{"compound": "Ga4AlSb5", "space_group": "Imm2", "system": "+6.75% shear strain between [001] and [010]", "observed": "Al0.2Ga0.8Sb (alloy, F-43m): band gap = 0.94 eV (300 K, cast ingot, p-type 8.6e17 to 2.8e18 cm-3, optical)", "method": "DFT (r2SCAN)", "computed electronic band gap [eV]": 0.15}
{"compound": "RbCN", "space_group": "R3m", "system": "on the lattice of KCN", "method": "hybrid DFT (HSE06)", "computed electronic band gap [eV]": 6.39}
{"compound": "BaMnPF", "space_group": "P4/nmm", "method": "GW (G0W0@r2SCAN)", "computed electronic band gap [eV]": 1.80}
{"compound": "ordered In0.75Al0.25P0.25As0.75", "space_group": "R3m", "system": "+3% uniaxial strain along [1-100]", "method": "DFT (r2SCAN)", "computed electronic band gap [eV]": 0.56}
{"compound": "Sr7GeN6", "space_group": "Pbcn", "method": "hybrid DFT (HSE06)", "computed electronic band gap [eV]": 2.15}
{"compound": "BaLaAsO", "space_group": "Pmc21", "method": "r2SCAN+rVV10", "computed electronic band gap [eV]": 0.82}
{"compound": "Ca2PuHfN4", "space_group": "P2/m", "method": "hybrid DFT (HSE06)", "computed electronic band gap [eV]": 1.10}
{"compound": "potassium methanoate (KHCO2)", "space_group": "Cmcm", "method": "hybrid DFT (HSE06)", "computed electronic band gap [eV]": 6.13}
{"compound": "AgHg2BSe4", "space_group": "I-4", "system": "-1.6% biaxial strain in the (001) plane", "method": "hybrid DFT (HSE06)", "computed electronic band gap [eV]": 0.71}
{"compound": "LaRhPdSn", "space_group": "P-6m2", "method": "hybrid DFT (HSE06)", "computed electronic band gap [eV]": 0.00}
{"compound": "Li4Mn3Sb(PO4)4", "space_group": "P1", "method": "hybrid DFT (HSE06)", "computed electronic band gap [eV]": 2.25}
{"compound": "CuCoRhF6", "space_group": "P312", "system": "spins up-up-down", "method": "hybrid DFT (HSE06)", "remark": "doubtful: differences from other cells or methods may come from unequal k-meshes, smearings or other settings", "computed electronic band gap [eV]": 1.55}